* PtSnTe (P213), (110) surface, ending in half a plane of Te over Pt2SnTe, from the bulk band edges: r2SCAN meta-GGA surface electron affinity 4.83 eV
* Cu2Ga2TeS3 (C2), (11-1) surface, ending in CuGaTeS over Cu, from the bulk band edges: r2SCAN meta-GGA surface electron affinity 4.03 eV
* BaYCuTe3(130) surface (Cmcm, No. 63), Cu-terminated, with Ba beneath, from the bulk band edges: r2SCAN+rVV10 surface electron affinity 3.28 eV
* Cu2ZnSiSeS3(010) surface (Cm, No. 8), CuS-terminated, with ZnSiSeS beneath, from the bulk band edges: HSE06 hybrid DFT surface electron affinity 3.92 eV
* Hg3BeS4 (I-42m), (001) surface, ending in half a plane of Hg over 2 S, from the bulk band edges: HSE06 hybrid DFT surface electron affinity 4.57 eV
* CuAlSeS(101) surface (I2_12_12_1, No. 24), S-terminated, with Al beneath, from the bulk band edges: r2SCAN meta-GGA surface electron affinity 3.93 eV
* copper germanate (CuGeO3), nanosheet: r2SCAN+rVV10 electron affinity 5.67 eV
* CuAlTeSe(110) surface (Cc, No. 9), Te-terminated, with Al beneath, from the bulk band edges: r2SCAN meta-GGA surface electron affinity 3.71 eV
* TiSn2O6(101) surface (P4_2/mnm, No. 136), terminated by half a plane of Ti, with O beneath, from the bulk band edges: HSE06 hybrid DFT surface electron affinity 4.81 eV
* NdP5(010) surface (P2_1/m, No. 11), NdP-terminated, with P beneath, from the bulk band edges: r2SCAN meta-GGA (remark: 4f levels left out) surface electron affinity 4.06 eV
* Mg4CdS5(100) surface (I-4m2, No. 119), Mg4CdS5-terminated, with Mg4CdS5 beneath, from the bulk band edges: HSE06 hybrid DFT surface electron affinity 3.25 eV
* cubic spinel germanium nitride(111) surface, terminated by half a plane of Ge, with 4 N beneath, from the bulk band edges: HSE06 hybrid DFT surface electron affinity 2.98 eV
* Ba2Cd2Sb3 (C2/m), (001) surface, ending in Ba over Sb, from the bulk band edges: HSE06 hybrid DFT surface electron affinity 2.77 eV
* Ba2BiSbO6 (C2/m), (010) surface, 9.0 Å film: r2SCAN meta-GGA surface electron affinity 3.82 eV
* half-Heusler TaCoSn(311) surface (F-43m, No. 216), Co-terminated, with Ta beneath, from the bulk band edges: HSE06 hybrid DFT surface electron affinity 3.04 eV
* 2H-CuAlO2 (P63/mmc), (10-10) surface, ending in CuO2 over 2 Al, from the bulk band edges: r2SCAN meta-GGA surface electron affinity 3.00 eV
* RbSb2 (C2/m), (100) surface, ending in Rb over Sb, from the bulk band edges: HSE06 hybrid DFT surface electron affinity 1.92 eV
* Ba3Ga3N5 (C2/c), (001) surface, ending in half a plane of Ba over N, from the bulk band edges: HSE06 hybrid DFT (remark: The ionisation energy lies outside the usual range, so it may be wrong) surface electron affinity -0.62 eV
* TlSbTe2 (R-3m), (10-11) surface, ending in half a plane of Tl over Te, from the bulk band edges: r2SCAN+rVV10 surface electron affinity 4.09 eV
* Cu2HgGeTeS3(110) surface (Cm, No. 8), terminated by half a plane of Hg, with Te beneath, from the bulk band edges: r2SCAN meta-GGA surface electron affinity 4.25 eV
* La3BeInS7 (P63), (10-10) surface, ending in half a plane of In over S, from the bulk band edges: HSE06 hybrid DFT surface electron affinity 3.12 eV
* cesium sodium yttrium chloride (Cs2NaYCl6) (Fm-3m, No. 225), (110) face, terminated by half a plane of Cl, with Cs2NaYCl2 beneath, from the bulk band edges: r2SCAN+rVV10 surface electron affinity 2.13 eV
* K2HfH6(10-10) surface (P-62m, No. 189), 10.9 Å film: r2SCAN meta-GGA surface electron affinity 0.32 eV
* cesium lead iodide (CsPbI3) (Cmcm, No. 63), (100) face, 9.4 Å film: HSE06 hybrid DFT surface electron affinity 2.98 eV